First-principles data

formula; space group; system; functional; calculated bandgap [eV]
Hf1 Nb1 Pt1 S6; #156; ε_biax = -4.5% in the (0001) plane, all other strains zero; vdW-DF-cx; 0.00
Cs1 O4 Pu1; #14; -; r2SCAN; 1.74
Cl4 In1 Li1; #12; -; HSE06; 4.56
O48 Po1 Sr23 Te7 Th1; #2; -; r²SCANh; 2.86
Ba16 O40 Os1 Ti1 W6; #1; -; HSE06; 2.04
Be2 Hg1 Te6 Zn3; #156; -; HSE06; 1.53
Ag1 Cl1 Sr1 Te1; #129; -; r²SCAN0; 3.30
MnSO4; Cmcm; -3.6% biaxial strain in the (001) plane; optB86b-vdW; 1.41
NiBO3; R-3c; -; HSE06; 0.00
O5 Sc2 Sn1; #2; spin-unpolarized; r²SCAN+rVV10; 4.28